First-principles data

P63mc AlN(11-20) on P42/nmc ZrO2(100) by r2SCAN+rVV10 with HSE06 band edges → valence band offset (AlN relative to ZrO2) 1.51 eV, conduction band offset (AlN relative to ZrO2) 1.46 eV
trigonal PbMgGeCl6 in P-31c by r2SCAN+rVV10 → E_form -1.50 eV atom⁻¹
ammonium bromide phase IV by r2SCAN+rVV10 → bulk/shear modulus ratio 1.81, longitudinal wave velocity 4.04 km s⁻¹, v_t 2.28 km s⁻¹, Debye-averaged speed of sound 2.54 km s⁻¹, Debye temperature 344 K, minimum lattice contribution to the thermal conductivity 0.99 W m⁻¹ K⁻¹ [lab value: NH4Br (solid, Pm-3m): Debye temperature 193 K (from elastic constants, counted per ion, not per atom)]
monoclinic sodium lithium zirconium oxide Na2Li2ZrO4 in C2/m by r²SCAN → average distance between Na and its 5 nearest neighbours 2.397 Å
orthorhombic intermetallic Ca6Pd5Cu in Immm by r²SCAN → average net Bader charge per Ca atom 1.33 e, average net Bader charge per Pd atom -1.40 e, average net Bader charge per Cu atom -0.98 e
tetragonal magnesium mercury tin arsenide MgHgSn2As4 in I-4, H_{i} center, Δμ at the growth limit of lowest defect ΔH_f by r2SCAN+rVV10 with HSE06 band edges → defect formation energy at the valence band maximum (q = +1) 0.72 eV, defect formation energy at the valence band maximum (q = 0) 1.17 eV
monoclinic strontium niobium fluoride SrNbF6 in C2 by HSE → computed energy band gap 2.47 eV
rhombohedral intermetallic Sr2CaPt7Al2 in R-3m by r²SCAN → K_0 129 GPa
Mo5CrGa2 in P-4m2 by r²SCAN → D(E_F) 0.45 per eV per atom
In3GaP2As2 in Amm2 by GGA-PBEsol → E_form -0.22 eV atom⁻¹
trigonal germanium diselenide in P3_121 by r²SCAN → volume 27.4 Å³/atom
V2Ga5 in P4/mbm by revTPSS → net magnetization 0.00 μB/atom
FeCo in Imma by r²SCAN → bare conduction-electron plasma energy E_p 7.26 eV, minimum unscreened plasma energy over polarizations 7.15 eV, energy of the lowest plasmon mode 8.82 eV, plasmonic FOM (−Re ε/Im ε) at 633 nm 0.04, solar absorptance of an opaque sample 36 %, light transmittance τ_v of a 10 nm layer 27 %
tetragonal intermetallic Sc2ZrZn2 in P4/mbm by r²SCAN → ρλ along the worst axis 30.0 ×10⁻¹⁶ Ω m², current spin polarization 17 %
Sr3Bi2Se6 in R-3m, -1.5% uniaxial strain along [1-100], other dimensions held by HSE06+D3(BJ) → computed smallest valence-to-conduction band gap at the same k-point 1.282 eV
amorphous Al69Ge14Si9B8 oxide by r2SCAN+rVV10 (remark: a learned potential made the glass) → ion-clamped dielectric constant 2.78, static dielectric constant 7.76
rhombohedral barium palladium tin phosphide Ba2Pd6SnP in R-3m by r²SCAN → ρλ along the worst axis 38.7 ×10⁻¹⁶ Ω m²
Nb4N5 on Cd2SeTe(001) by r²SCAN → energy per unit interface area 1.21 J m-2
I41md NbP(001) on Cm AlGa3N4(010) [wurtzite (11-20)] by r2SCAN+rVV10 → shortest interatomic distance across the interface 2.20 Å
tetragonal intermetallic Ba4ZnGa in P4/mmm by r2SCAN+rVV10 → μ_0M_s 0.011 T, spin polarization at E_F -8 %
ZnTe (110)/rhombohedral CuAlO2 (01-12) stack by r2SCAN+rVV10 → work of separation (WoS) 0.61 J m-2, shortest interatomic distance across the interface 2.10 Å, interfacial dipole 0.41 eV
tetragonal intermetallic LiPt2Al in I4/mmm by r²SCAN → absorption cross section per unit volume of a small sphere in water from 400 to 700 nm 19 μm²/μm³, absorption cross section per unit volume of a small sphere in water from 700 to 1350 nm 4.4 μm²/μm³
Ga5AlN4As2 in P3m1 by HSE12+SOC → near-Fermi-level density of states (DOS, window half-width ≈ 0.4 eV) 0.164 states/eV per atom
triclinic VNIBr3 in P-1, in the VNICl3 lattice by rVV10 → minimum optical phonon frequency ω_min at the Γ point (imaginary modes negative) 40.47 1/cm